neodymium metaborate (NdB3O6) [C2/c] by r²SCAN => vibrational entropy (50 K) 7 J/(mol K), vibrational entropy (100 K) 31 J/(mol K), vibrational entropy (200 K) 85 J/(mol K), vibrational entropy (298 K) 134 J/(mol K), vibrational entropy (600 K) 255 J/(mol K), vibrational entropy (1000 K) 366 J/(mol K)
CsAlF4·2H2O [C2/c] by r²SCAN => vibrational entropy (50 K) 28 J/(mol K), vibrational entropy (100 K) 72 J/(mol K), vibrational entropy (200 K) 151 J/(mol K), vibrational entropy (298 K) 216 J/(mol K), vibrational entropy (600 K) 361 J/(mol K), vibrational entropy (1000 K) 487 J/(mol K)
rubidium guanidinate (CH4N3Rb) [Pnma] by r²SCAN+rVV10 => vibrational entropy (50 K) 18.0 J/(mol K), vibrational entropy (100 K) 48.6 J/(mol K), vibrational entropy (200 K) 94.5 J/(mol K), vibrational entropy (298 K) 130.5 J/(mol K), vibrational entropy (600 K) 216.9 J/(mol K), vibrational entropy (1000 K) 300.6 J/(mol K)
alpha-P3N5 [C2/c] by r²SCAN => vibrational entropy (50 K) 4.0 J/(mol K), vibrational entropy (100 K) 16.8 J/(mol K), vibrational entropy (200 K) 52.8 J/(mol K), vibrational entropy (298 K) 88.8 J/(mol K), vibrational entropy (600 K) 183.2 J/(mol K), vibrational entropy (1000 K) 271.2 J/(mol K)
CrSe4Te2W2 [Pc] by r²SCAN+rVV10 => vibrational entropy (50 K) 33.3 J/(mol K), vibrational entropy (100 K) 101.7 J/(mol K), vibrational entropy (200 K) 219.6 J/(mol K), vibrational entropy (298 K) 300.6 J/(mol K), vibrational entropy (600 K) 452.7 J/(mol K), vibrational entropy (1000 K) 566.1 J/(mol K)
Ge2Ni7Zn6 [Fd-3m] by r²SCAN => vibrational entropy (50 K) 39 J/(mol K), vibrational entropy (100 K) 148 J/(mol K), vibrational entropy (200 K) 346 J/(mol K), vibrational entropy (298 K) 482 J/(mol K), vibrational entropy (600 K) 734 J/(mol K), vibrational entropy (1000 K) 924 J/(mol K)
CaMnTi2O6 [P42mc] by r²SCAN+U => vibrational entropy (50 K) 7 J/(mol K), vibrational entropy (100 K) 38 J/(mol K), vibrational entropy (200 K) 115 J/(mol K), vibrational entropy (298 K) 185 J/(mol K), vibrational entropy (600 K) 336 J/(mol K), vibrational entropy (1000 K) 458 J/(mol K)
manganese dicyanamide (MnC4N6) [P42/mnm] by r²SCAN => vibrational entropy (50 K) 29 J/(mol K), vibrational entropy (100 K) 79 J/(mol K), vibrational entropy (200 K) 163 J/(mol K), vibrational entropy (298 K) 228 J/(mol K), vibrational entropy (600 K) 365 J/(mol K), vibrational entropy (1000 K) 484 J/(mol K)